r2SCAN, of the electrons alone, at long wavelengths predicts that SnGe7Te8 (R3m) has a birefringence of 0.631 and a refractive index of 6.036.
r2SCANh, of the electrons alone, at long wavelengths gives TiPoO4 (Cc) a birefringence of 0.274 and a refractive index of 2.563.
HSE06, of the electrons alone, at long wavelengths predicts that Cd2V2O7 (C2/m) has a birefringence of 0.028 and a refractive index of 1.969.
r2SCANh, of the electrons alone, at long wavelengths gives LiCdBO3 (P-1) a birefringence of 0.087 and a refractive index of 1.735.
PBEsol+U, of the electrons alone, at long wavelengths predicts that LiNb2O5 (Cmcm, no. 63) has a birefringence of 0.299 and a refractive index of 2.297.
HSEsol, of the electrons alone, at long wavelengths predicts that Zn3PBr2Cl (Pm, no. 6) has a birefringence of 0.086 and a refractive index of 2.056.
HSE06, of the electrons alone, at long wavelengths gives Ho2MgGeO6 (Pca21, no. 29) a birefringence of 0.040 and a refractive index of 1.868.
r2SCAN, of the electrons alone, at long wavelengths gives pyrochlore yttrium hafnate (Fd-3m, no. 227) a birefringence of 0.000 and a refractive index of 2.049.